First-principles data

| Compound | Symmetry | Case | Functional | Result |
|---|---|---|---|---|
| La2Au4InSn3 | P-4m2 | - | r2SCAN | 5d-projected local density of states at the Fermi level per eV per lanthanum atom 0.57; 4f-projected local density of states at the Fermi level per eV per lanthanum atom 0.12; 5d-projected local density of states at the Fermi level per eV per gold atom 0.080; 5s-projected local density of states at the Fermi level per eV per indium atom 0.079; 5p-projected local density of states at the Fermi level per eV per indium atom 0.28; 5s-projected local density of states at the Fermi level per eV per tin atom 0.038 |
| Cu2HgSiSe3S | Cm | F on Se's site, site 2a at 0.64 0 0.21, in the growth that favours it most | r2SCAN with HSE06 band edges | defect formation energy of the +1 charge state for EF at the valence band edge 0.47 eV; defect formation energy of the -1 charge state for EF at the valence band edge 2.24 eV |
| LiSrCrF6 | P312 | - | HSE06 | largest unsigned sphere-projected magnetic moment among chromium sites 2.43 Bohr magnetons |
| MoNb4Rh | P2/m | - | r2SCAN | heat of formation -0.22 eV atom⁻¹ |
| Ni12PtSb3 | P4/mmm | - | r2SCAN | 3d orbital population per Ni atom (occupied states) 8.9; occupied Ni 3d band center relative to the Fermi level -1.97 eV; 5d orbital population per Pt atom (occupied states) 9.1; occupied Pt 5d band center relative to the Fermi level -3.77 eV; 5s orbital population per Sb atom (occupied states) 1.6; occupied Sb 5s band center relative to the Fermi level -11.04 eV |
| N3Si2Ti4 | P6_3/mmc | - | r2SCAN | bulk modulus B 212 GPa |
| Au2NbPd9 | P4/mmm | - | r2SCAN | heat of formation -0.23 eV atom⁻¹ |
| SeTeZn2 | R3m | conduction electrons | HSE06 with spin–orbit coupling | S at carrier concentration 1e+18 cm⁻³ and T = 900 K -393 μV K⁻¹; S at carrier concentration 1e+19 cm⁻³ and T = 900 K -206 μV K⁻¹; S at carrier concentration 1e+20 cm⁻³ and T = 900 K -74 μV K⁻¹ |
| NbY4Zn6Zr | C2/m | - | SevenNet-l3i5 (machine-learned potential) | lowest zone-centre optic mode frequency (negative when imaginary) 60.81 cm⁻¹ |
| LaYCu2O4 | P-3m1 | - | PBEsol | heat of formation -2.33 eV atom⁻¹ |
| H2O2Sr | Pnma | - | r2SCAN | electron polaron coupling constant α 2.96; electron polaron binding energy 169 meV; electron polaron effective mass 0.87 m₀; dimensionless Fröhlich hole–phonon coupling constant 9.19; average longitudinal optical (LO) phonon energy 55 meV |
| GePt2Y | P6_3/mmc | Pd incorporated on the Pt sublattice, 1 in 16 | r2SCAN | length of lattice vector a 4.341 Å; unit cell dimension c 9.126 Å; average bond length at the dopant site (11 nearest neighbors) 2.866 Å; change in cell volume per atom 0.006 % |